Simulation summary

Q: What does r2SCAN+rVV10 give for a film of hexagonal MoS2(0001) on GaSe(0001) (P6_3/mmc)?
A: The work of separation per unit area is 0.25 J/m2, the minimum interfacial distance is 3.54 Å and the interfacial dipole energy is 0.09 eV.

Task: estimate the PBEsol result for YHfZr2 in Cmmm, orthorhombic.
Answer: minimum optical phonon frequency ω_min at the Γ point (imaginary modes negative) 22.87 cm-1